Within HSE06, Ga2Al2SbPAs2 (Aem2) (-1.5% biaxial strain in the (010) plane) is found to have a calculated lowest direct bandgap of 1.396 eV.
Within r2SCAN+rVV10, AgSnP2Se6 (C2) is found to have a net spin moment of 0.00 μ_B/atom.